{"formula": "Pt4GeSi", "sg": "P4/mmm", "xc": "r2SCAN meta-GGA", "unit cell volume [Å³]": 96.33, "number of formula units Z": 1}